First-principles data

| Compound | Symmetry | Method | r2SCAN electron mean free path at 300 K [nm] |
|---|---|---|---|
| Ti4GeN3 | P63/mmc | phonons alone in r²SCAN, at 300 K | 3.9 |
| Zr₃TiNbBeB₉ | P3m1 | phonons alone in r²SCAN, at 300 K | 35.6 |
| Ca-Ag-Zn compound CaAg₂Zn₃ | P6/mmm | phonons alone in r²SCAN, at 300 K | 9.1 |